## BaCu2Sn2 [P4/nmm, tetragonal]
DFT (r2SCAN) results
unit cell volume: 235.2 Å³
number of atoms in the cell: 10

## IrVO3 [P-1]
r2SCAN+U results
unit cell volume (Z = 16): 852.0 Å³

## FePd2PtNi4 [P4mm]
EAM (force field) results
unit cell volume (Z = 1): 98.71 Å³
volume per atom: 12.34 Å³

## AgCuIn4 [Cmme, orthorhombic]
PET-OMat-S (machine-learned potential) results
remark: doubtful: it relaxed to a cell whose proportions differ from the given one's by over 8%
unit cell volume: 526.1 Å³
number of formula units Z: 4
volume per atom: 21.92 Å³